In2Se3-tet/HfSe₂ vdW heterojunction by r²SCAN+rVV10 with HSE06 band edges (remark: this method failed a lab check: barrier for holes) -> valence band lineup (HfSe₂ measured from In₂Se₃-tet) -0.379 eV